Calculated properties

Ge3C (R3m) | GGA-PBE | conventional cell volume (hexagonal axes) 214.6 Å³ | number of formula units Z 3 | volume per atom 17.89 Å³
NbWRu2Co2 (Imm2) | GGA-PBEsol | conventional cell volume (12 atoms) 161.0 Å³
Ba3GeO (Imma, orthorhombic) | GGA-PBEsol | conventional cell volume 594.7 Å³ | number of atoms in the cell 20 | volume per atom 29.74 Å³
Mo3S2Se4 (P-3m1) | r²SCAN+rVV10 | conventional cell volume (9 atoms) 177.1 Å³